DFT results

At the r2SCAN level, Nb6MoPd (space group Cmmm) (at 3 GPa) shows a DOS near EF (about ±0.2 eV) of 0.728 states/eV per atom.

At the TASK level, tetragonal Al₈Ir (space group I4/mmm, No. 139) shows a DOS near EF (about ±0.2 eV) of 0.383 states/eV per atom.

According to TM, tetragonal HgPdSc₄ (space group P4/mmm, No. 123) has a DOS near EF (about ±0.2 eV) of 1.435 states/eV per atom.

At the LDA level, tetragonal SnAg₂BeTe₄ (space group I4̄2m, No. 121) (+0.75% shear strain between [100] and [001]) shows a DOS near EF (about ±0.2 eV) of 0.203 states/eV per atom.

According to PBEsol, NbRhIr2 (space group P4/mmm) has a DOS near EF (about ±0.2 eV) of 0.418 states/eV per atom, a Fermi-surface average of vF of 6.100 10⁵ m/s, a shear modulus (VRH average) of 203.1 GPa, a Young's modulus (Voigt–Reuss–Hill average) of 504.8 GPa, a second-order elastic constant C11 of 535.9 GPa and a second-order elastic constant C12 of 213.5 GPa.

According to OFR2, cubic PbAu₂ (space group Fm3̄m, No. 225) has a DOS near EF (about ±0.2 eV) of 0.412 states/eV per atom and a Fermi-surface average of vF of 9.544 10⁵ m/s.

At the vdW-DF-cx level, orthorhombic SnCuNi₂ (space group Amm2, No. 38) shows a DOS near EF (about ±0.2 eV) of 0.632 states/eV per atom.

At the r2SCAN level, tetragonal CuNb₂Ti (space group P4mm, No. 99) shows a DOS near EF (about ±0.2 eV) of 0.896 states/eV per atom and a Fermi-surface average of vF of 3.569 10⁵ m/s.

According to LAK, tetragonal Ni₂PtTi (space group P4/mmm, No. 123) has a DOS near EF (about ±0.2 eV) of 0.278 states/eV per atom and a Fermi-surface average of vF of 2.642 10⁵ m/s.

According to PBEsol, CsAgPdSe2 (space group Imm2) (on the lattice of CsKPdSe2) has a DOS near EF (about ±0.2 eV) of 0.043 states/eV per atom.

At the PBEsol level, rhombohedral InAg₂AuLa₄ (space group R3̄m, No. 166) shows a DOS near EF (about ±0.2 eV) of 0.971 states/eV per atom.

According to PBEsol, NbPtAl2 (space group P4/mmm) has a DOS near EF (about ±0.2 eV) of 0.445 states/eV per atom and a Fermi-surface average of vF of 4.370 10⁵ m/s.

According to LDA, hexagonal Zn₆Ti₂Sc (space group P6/mmm, No. 191) has a DOS near EF (about ±0.2 eV) of 0.848 states/eV per atom.

At the PBEsol level, tetragonal TlCaN (space group P4/nmm, No. 129) shows a DOS near EF (about ±0.2 eV) of 0.149 states/eV per atom, a shear modulus (VRH average) of 37.52 GPa, a Young's modulus (Voigt–Reuss–Hill average) of 94.64 GPa, a second-order elastic constant C11 of 114.4 GPa, a second-order elastic constant C12 of 39.09 GPa and a second-order elastic constant C13 of 43.98 GPa.

At the PBEsol level, rhombohedral AlIn₃NAs₃ (space group R3m, No. 160) shows a DOS near EF (about ±0.2 eV) of 0.109 states/eV per atom.

At the PBEsol level, tetragonal PbSnPd₅ (space group P4/mmm, No. 123) shows a DOS near EF (about ±0.2 eV) of 0.234 states/eV per atom.

At the LDA level, YAuNi (space group Imma) (on the lattice of YPtNi) shows a DOS near EF (about ±0.2 eV) of 0.619 states/eV per atom.

According to HSE06, hexagonal SnAgNb₄C₂ (space group P6̄m2, No. 187) has a DOS near EF (about ±0.2 eV) of 0.455 states/eV per atom.

According to r2SCAN, AuAg (space group Pm-3m) has a DOS near EF (about ±0.2 eV) of 0.264 states/eV per atom and a relative energy E_rel (reference: I41/amd structure) of 47.55 meV atom⁻¹.

At the rMS-RPBEl level, monoclinic CuSb (space group P2₁/m, No. 11) shows a DOS near EF (about ±0.2 eV) of 0.406 states/eV per atom and a Fermi-surface average of vF of 9.723 10⁵ m/s.

At the r2SCAN level, rhombohedral Sr₄O₃ (space group R3̄m, No. 166) (at 4 GPa) shows a DOS near EF (about ±0.2 eV) of 0.285 states/eV per atom.

At the LDA level, orthorhombic Hf₄N (space group Cmmm, No. 65) shows a DOS near EF (about ±0.2 eV) of 0.522 states/eV per atom.

According to PBEsol, Cr2Ir3Pt3 (space group Fmmm) has a DOS near EF (about ±0.2 eV) of 0.941 states/eV per atom, a spin polarization P close to the Fermi level of 52.16 %, a shear modulus (VRH average) of 179.6 GPa, a Young's modulus (Voigt–Reuss–Hill average) of 450.4 GPa, a highest spin magnetic moment among all atomic sites of 2.211 μB and a ν (Hill average) of 0.254.

According to HSE06, tetragonal AlNi₂Pd (space group P4/mmm, No. 123) has a DOS near EF (about ±0.2 eV) of 0.235 states/eV per atom, a spin polarization P close to the Fermi level of 7.12 % and a highest spin magnetic moment among all atomic sites of 0.773 μB.

At the PBEsol level, the (100) face of tetragonal MnMgGe (space group P4/nmm, No. 129) (7.7 Å film) shows a DOS near EF (about ±0.2 eV) of 0.673 states/eV per atom, a spin polarization P close to the Fermi level of -4.09 % and a highest spin magnetic moment among all atomic sites of 2.717 μB.

At the PBEsol level, In5PAs4 (space group I4/mmm) shows a DOS near EF (about ±0.2 eV) of 0.521 states/eV per atom.

At the LDA (VWN) level, rhombohedral Zr₂Mg₃ (space group R3̄m, No. 166) (+1% biaxial strain in the (0001) plane) shows a DOS near EF (about ±0.2 eV) of 0.767 states/eV per atom.

According to MS-B86bl, Ni7Al (space group I4/mmm) has a DOS near EF (about ±0.2 eV) of 0.952 states/eV per atom, a spin polarization P close to the Fermi level of -55.34 % and a highest spin magnetic moment among all atomic sites of 0.675 μB.

At the rVV10 level, rhombohedral ZrTe₂ (space group R3̄m, No. 166) shows a DOS near EF (about ±0.2 eV) of 0.312 states/eV per atom.

At the PBEsol level, tetragonal PdCo₂Pt (space group P4mm, No. 99) shows a DOS near EF (about ±0.2 eV) of 0.980 states/eV per atom, a Fermi-surface average of vF of 3.723 10⁵ m/s, a spin polarization P close to the Fermi level of -54.80 %, a shear modulus (VRH average) of 102.2 GPa, a Young's modulus (Voigt–Reuss–Hill average) of 268.0 GPa and a second-order elastic constant C11 of 419.6 GPa.

According to revTPSS, trigonal Ag₂Pd (space group P3̄m1, No. 164) has a DOS near EF (about ±0.2 eV) of 0.400 states/eV per atom.

According to optB88-vdW+U+SOC, rhombohedral Ga₂SbSe (space group R3̄m, No. 166) has a DOS near EF (about ±0.2 eV) of 0.374 states/eV per atom.